Computed values

Within PBEsol, MgLaPdAg (R3m) is found to have a cell volume V (hexagonal axes) of 265.7 Å³, a number of atoms in the cell of 12 and a volume per atom of 22.14 Å³. Ge3Sn2Se5 (I4/mmm) was studied in PBEsol, where its cell volume V equals 473.3 Å³ and its number of formula units Z equals 2. Rb2Ni3S4 (Fmmm) was studied in WC, where its cell volume V equals 774.8 Å³ and its number of formula units Z equals 4. In2GaAlO6 (Cm) was studied in MACE-MPA-0 (machine-learned potential), where its cell volume V (20 atoms) equals 240.2 Å³. Nb6FeAl (Pm-3) was studied in r²SCAN, where its cell volume V equals 135.8 Å³, its number of atoms in the cell equals 8 and its volume per atom equals 16.98 Å³. GaRhSe3 (Pnma) was studied in r²SCAN, where its cell volume V equals 483.6 Å³, its number of atoms in the cell equals 20 and its volume per atom equals 24.18 Å³. Within PET-MAD-S 1.6 (machine-learned potential), KLi2AcAs2 (C2/m) is found to have a cell volume V (12 atoms) of 308.6 Å³. Within r²SCAN, K2TeBr3Cl3 (Cm) is found to have a cell volume V (Z = 2) of 580.3 Å³. GeS2 (P41212) was studied in HSE06, where its cell volume V equals 293.0 Å³ and its number of formula units Z equals 4. C2H7N3O2 (P-1) was studied in PET-OMAD-S+D3(BJ) (machine-learned potential), where its cell volume V (Z = 2) equals 211.6 Å³. Within r²SCAN+rVV10, SnV4O12 (C2/c) is found to have a cell volume V of 798.3 Å³ and a number of formula units Z of 4. RbAlF4 (P4/mmm) was studied in HSE06, where its cell volume V (Z = 1) equals 85.62 Å³. Ba2SrMg3O6 (C2) was studied in LDA, where its cell volume V (24 atoms) equals 376.9 Å³. V2PtC (R3m) was studied in HSE06, where its cell volume V (hexagonal axes, Z = 3) equals 137.7 Å³ and its volume per atom equals 11.48 Å³. Within HSE06, SrCaIr2Al6 (Amm2) is found to have a cell volume V of 402.6 Å³ and a number of formula units Z of 2. SrCaSn2O6 (I-42m) was studied in MACE-MPA-0 (machine-learned potential), where its cell volume V equals 266.8 Å³, its number of formula units Z equals 2 and its volume per atom equals 13.34 Å³. Within Tersoff (force field), α-quartz silicon dioxide is found to have a cell volume V (Z = 3) of 123.6 Å³. rock-salt CdTe (Fm-3m) was studied in LDA, where its cell volume V (Z = 4) equals 207.3 Å³ and its volume per atom equals 25.92 Å³. Within r²SCAN, Cu3Al (Pmmn) is found to have a cell volume V of 96.08 Å³ and a number of formula units Z of 2. Within r²SCAN+D3(BJ), thionyl dichloride (SOCl2) (P21/m) is found to have a cell volume V of 194.5 Å³ and a number of formula units Z of 2. Within PET-MAD-S 1.6 (machine-learned potential), TiTaAgAl (Pmmm) is found to have a cell volume V of 66.12 Å³ and a number of formula units Z of 1. Within WC, Zr4NbN5 (R-3m) is found to have a cell volume V (hexagonal axes, Z = 3) of 349.1 Å³ and a volume per atom of 11.64 Å³. Within r²SCAN+rVV10, KAgZnTe2 (Pnma) is found to have a cell volume V of 567.8 Å³ and a number of atoms in the cell of 20. Within rev-vdW-DF2, iron arsenide (FeAs) (I41md) is found to have a cell volume V of 111.0 Å³ and a number of formula units Z of 4. Within r²SCAN+rVV10, NaYIn2I6 (R3) is found to have a cell volume V (hexagonal axes, Z = 3) of 1241 Å³ and a volume per atom of 41.35 Å³. YNiAl (P-62m) was studied in r²SCAN, where its cell volume V equals 162.5 Å³ and its number of atoms in the cell equals 9. CsNaPdI2Br4 (I-4m2) was studied in r²SCAN, where its cell volume V equals 627.0 Å³ and its number of atoms in the cell equals 18. Within r²SCAN, Mg2Cd2SSe2Te (Amm2) is found to have a cell volume V of 451.7 Å³, a number of formula units Z of 2 and a volume per atom of 28.23 Å³. Zn6SSe2Te3 (Amm2) was studied in PBEsol, where its cell volume V (Z = 4) equals 1175 Å³. Within HSEsol, Rb2CuAuI6 (C2/m) is found to have a cell volume V of 790.2 Å³ and a number of atoms in the cell of 20. Sc4Ni2Hg5 (I4/mmm) was studied in r²SCAN, where its cell volume V equals 433.8 Å³ and its number of atoms in the cell equals 22. Within r²SCAN, Y5Si3 (P63/mcm) is found to have a cell volume V of 396.2 Å³ and a number of atoms in the cell of 16.